1. Ga(OCN)3 (Cm): r2SCAN+rVV10 unit-cell volume 280.6 Å³, number of atoms in the cell 20
2. PdSc<sub>3</sub>Ge<sub>3</sub> (C2/m): r2SCAN+rVV10 unit-cell volume (Z = 4) 511.5 Å³
3. In<sub>2</sub>SSe<sub>2</sub> (P3m1): r2SCAN+D4 cell volume 124.8 Å³, number of atoms in the cell 5
4. Na<sub>3</sub>K<sub>5</sub>O<sub>4</sub> (Imm2): HSE06 cell volume V 525.3 Å³, number of formula units Z 2
5. MoNiPt (Pmmn): r2SCAN unit cell volume (Z = 2) 82.26 Å³, volume per atom 13.71 Å³
6. Co<sub>3</sub>PtSr<sub>2</sub> (R-3m): HSE06 unit-cell volume (hexagonal axes, 18 atoms) 366.3 Å³
7. YCu (Pm-3m): PBEsol cell volume (2 atoms) 40.31 Å³, volume per atom 20.15 Å³
8. SnZnAg<sub>2</sub>SeTe<sub>3</sub> (Cm): MACE-MPA-0 (machine-learned potential) unit cell volume 505.6 Å³, number of formula units Z 2, volume per atom 31.60 Å³